DFT results

With r2SCAN, we obtain for the YZnSn (10-10) surface (No. 194) (outermost layer 0.5 Y (out of 2 Y), subsurface Zn (out of ZnSn), Sn (out of ZnSn), 1.5 Y (out of 2 Y) and ZnSn) a tensile surface stress averaged over directions of 0.9 N/m.